Simulation summary

Co1 Cu4 Ni3 in R3m, no. 160 by GGA-PBEsol (remark: another spin order may be lower) -> net magnetic moment 2.45 μB per formula unit
Cu2MnSn in Ama2 by GGA-PBEsol (remark: not the ground state) -> net magnetic moment 2.55 μB per formula unit
Ag1 Co2 in I4/mmm, no. 139 by r²SCAN (remark: another spin order may be lower) -> net magnetic moment 3.60 μB per formula unit
Ga1 Se5 Sr2 Tm1 in Cmc21, no. 36 by r²SCAN+rVV10 (remark: 4f moments left out) -> net magnetic moment 0.00 μB per formula unit
Gd1 H2 I1 O2 in P21/m, no. 11 by r²SCAN+rVV10 -> net magnetic moment 0.00 μB per formula unit
HfCuGe2 in P4/nmm by r²SCAN -> net magnetic moment 0.00 μB per formula unit
VSe2 in P-3m1 by r²SCAN+rVV10 (remark: not the ground state; doubtful) -> net magnetic moment 0.98 μB per formula unit
Ca4 Mg1 Se4 Te1 in I4/m, no. 87 by r²SCAN+rVV10 -> net magnetic moment 0.00 μB per formula unit
PbBiO2F in P4/nmm by r²SCAN -> net magnetic moment 0.00 μB per formula unit
Cl1 I7 in P1, no. 1 by r²SCAN+D4 -> net magnetic moment 0.00 μB per formula unit
Ba8 Bi4 O17 in Cm, no. 8 by r²SCAN+rVV10 -> net magnetic moment 0.00 μB per formula unit
ScMg2Zn in I4/mmm by r²SCAN -> net magnetic moment 0.00 μB per formula unit
Cu2 Ge1 Hg1 S2 Se2 in Fmm2, no. 42 by r²SCAN -> net magnetic moment 0.00 μB per formula unit
Cd4 Mg6 O9 Ti8 in P-3m1, no. 164 by r²SCAN -> net magnetic moment 0.00 μB per formula unit
Cu1 Fe3 Sb12 in R-3, no. 148 by r²SCAN (remark: the magnetic order is undecided) -> net magnetic moment 1.01 μB per formula unit
Hf4TaN5 in I4/m by r²SCAN -> net magnetic moment 0.00 μB per formula unit
Be1 Na1 S3 Y1 in Cmcm, no. 63 by HSE -> net magnetic moment 0.00 μB per formula unit
MnVO3-II by r²SCAN+U -> net magnetic moment 0.00 μB per formula unit
C1 La3 S2 in I4/mmm, no. 139 by r²SCAN+rVV10 -> net magnetic moment 0.00 μB per formula unit
Na4Zr2Si3O12 in R-3c by r²SCAN -> net magnetic moment 0.00 μB per formula unit
O2 Se1 Y2 in P-3m1, no. 164 by r²SCAN -> net magnetic moment 0.00 μB per formula unit
Fe1 Ta1 in Cmmm, no. 65 by GGA-PBEsol -> net magnetic moment 0.00 μB per formula unit
As1 Bi5 Ca8 in I-4, no. 82 by r²SCAN+rVV10 -> net magnetic moment 0.00 μB per formula unit
Ce2 La3 P6 Th1 in C2/m, no. 12 by r²SCAN+rVV10 -> net magnetic moment 1.86 μB per formula unit
half-Heusler ErNiSb in F-43m by GGA-PBE (remark: other calculations of this phase find no net moment) -> net magnetic moment 2.79 μB per formula unit
Ba2OsC2 in P63/m by r²SCAN (remark: the magnetic order is undecided) -> net magnetic moment 0.7 μB per formula unit
Ba8Bi8AuCl39 in P2 by HSEsol -> net magnetic moment 0.00 μB per formula unit
Cr1 Ge1 Ni14 in P4/mmm, no. 123 by r²SCAN -> net magnetic moment 5.01 μB per formula unit
Pr1 Sb1 Sc1 in I4/mmm, no. 139 by r²SCAN+SOC (remark: another spin order may be lower) -> net magnetic moment 3.99 μB per formula unit
Ga1 Mn1 Po2 in P21/m, no. 11 by r²SCAN -> net magnetic moment 0.00 μB per formula unit
Ba2MgCr3O9 in Fmm2 by r²SCAN (remark: another spin order may be lower) -> net magnetic moment 6.0 μB per formula unit
At1 Lu1 O1 in C2/m, no. 12 by r²SCAN+D4 -> net magnetic moment 0.00 μB per formula unit